Calculated properties

Task: estimate the GFN1-xTB (tight binding) result for HfTi6N7 [C2/m].
Answer: unit cell volume 259.3 Å³ and number of atoms in the cell 28

Task: estimate the PET-OMat-S (machine-learned potential) result for ordered CdS₀.₇₅Te₀.₂₅ [Pmm2].
Answer: unit cell volume (8 atoms) 227.5 Å³ and volume per atom 28.44 Å³